First-principles data

Al2RuTi (space group F-43m, no. 216), +2.25% biaxial strain in the (111) plane, other dimensions held by DFT-PBEsol => E(ε) − E(0) 17.59 meV/atom, average in-plane stress (tensile positive) 8.388 GPa
Pb3CdSSe3 (space group P4mm), +1% biaxial strain in the (001) plane by DFT (LDA) => E(ε) − E(0) 2.278 meV/atom, average in-plane stress (tensile positive) 1.508 GPa
Hg3Mg2Se3Te2 (space group R3m, no. 160), -1.5% biaxial strain in the (0001) plane by DFT-r2SCAN => E(ε) − E(0) 3.361 meV/atom, average in-plane stress (tensile positive) -1.180 GPa
In3NP2 (space group P3m1, no. 156), -0.8% biaxial strain in the (0001) plane by DFT-r2SCAN => E(ε) − E(0) 1.541 meV/atom, average in-plane stress (tensile positive) -1.272 GPa
Cu8NbTaTi2 (space group C2/m, no. 12), -2% biaxial strain in the (010) plane by PET-OMAD-S (machine-learned potential) => E(ε) − E(0) 11.48 meV/atom, average in-plane stress (tensile positive) -7.177 GPa
Ir2AgAuSn8 (space group I4/mmm), +4.5% shear strain between [001] and [100] by MACE-MPA-0 (machine-learned potential) => E(ε) − E(0) 3.049 meV/atom, tangential stress 0.886 GPa
zircon-type lutetium orthovanadate (space group I4_1/amd, no. 141), -1% uniaxial strain along [110] by DFT-r2SCAN => E(ε) − E(0) 0.450 meV/atom, uniaxial stress σ (positive in tension) -0.757 GPa
CuPN2 (space group I-42d), +0.8% biaxial strain in the (100) plane by DFT-PBEsol => E(ε) − E(0) 0.973 meV/atom, average in-plane stress (tensile positive) 2.530 GPa
beta-arsenic telluride, +2.4% uniaxial strain along [0001], other dimensions held by rev-vdW-DF2 => E(ε) − E(0) 1.936 meV/atom, uniaxial stress σ (positive in tension) 0.888 GPa
Al2GaInN4 (space group I-4, no. 82), +3% biaxial strain in the (001) plane by MS0 => E(ε) − E(0) 14.32 meV/atom, average in-plane stress (tensile positive) 6.321 GPa
ZrNiCuSi2 (space group I-4m2), +2.4% uniaxial strain along [100] by SevenNet-l3i5 (machine-learned potential) => E(ε) − E(0) 2.992 meV/atom, uniaxial stress σ (positive in tension) 2.900 GPa
Zn2Cd3Se2Te3 (space group R3m, no. 160), -1.5% biaxial strain in the (0001) plane by Stillinger-Weber (force field) => E(ε) − E(0) 3.824 meV/atom, average in-plane stress (tensile positive) -1.406 GPa
Ga4P3As (space group P3m1), -1% biaxial strain in the (11-20) plane by DFT-r2SCAN => E(ε) − E(0) 2.471 meV/atom, average in-plane stress (tensile positive) -1.916 GPa
GaAgSc (space group P-6m2, no. 187), +1.5% uniaxial strain along [1-100], other dimensions held by PET-MAD-S 1.6 (machine-learned potential) => E(ε) − E(0) 2.301 meV/atom, uniaxial stress σ (positive in tension) 2.611 GPa
rhombohedral tungsten disulfide, +1.5% uniaxial strain along [1-100] by SevenNet-l3i5+D3(BJ) (machine-learned potential) => E(ε) − E(0) 1.943 meV/atom, uniaxial stress σ (positive in tension) 2.395 GPa
Al6Fe5Mn (space group P4/mmm, no. 123), +2.25% shear strain between [110] and [001] by PET-OMat-S (machine-learned potential) => E(ε) − E(0) 2.503 meV/atom, tangential stress 2.949 GPa
Al3P2Sb (space group I-4m2), +2% biaxial strain in the (001) plane, other dimensions held by SOGGA => E(ε) − E(0) 9.105 meV/atom, average in-plane stress (tensile positive) 3.108 GPa
Hf2TiPd4P4 (space group Pm), -2.25% uniaxial strain along [001], other dimensions held by PET-OMat-S (machine-learned potential) => E(ε) − E(0) 6.752 meV/atom, uniaxial stress σ (positive in tension) -6.026 GPa
Mo3S4Te2 (space group P3m1), -3% biaxial strain in the (0001) plane, other dimensions held by PET-OMat-S+D3(BJ) (machine-learned potential) => E(ε) − E(0) 26.63 meV/atom, average in-plane stress (tensile positive) -6.822 GPa
AlInP2 (space group P-4m2, no. 115), +3% biaxial strain in the (001) plane, other dimensions held by WC => E(ε) − E(0) 20.60 meV/atom, average in-plane stress (tensile positive) 4.450 GPa
Hf3TiS8, sheet, +1.5% biaxial strain in its plane by PET-OMat-S (machine-learned potential) => E(ε) − E(0) 4.784 meV/atom, avg. in-plane σ_2D (tension > 0) 1.327 N/m
Ba2LaNbO6 (space group C2/m), -2% uniaxial strain along [100] by PET-MAD-S 1.6 (machine-learned potential) => E(ε) − E(0) 3.020 meV/atom, uniaxial stress σ (positive in tension) -3.014 GPa
Cd3Mg2S5 (space group R3m, no. 160), -0.75% biaxial strain in the (0001) plane by AM05 => E(ε) − E(0) 0.854 meV/atom, average in-plane stress (tensile positive) -0.744 GPa
AlNi2PtSc4 (space group R-3m, no. 166), -1% biaxial strain in the (0001) plane by PET-OMAD-S (machine-learned potential) => E(ε) − E(0) 2.090 meV/atom, average in-plane stress (tensile positive) -2.011 GPa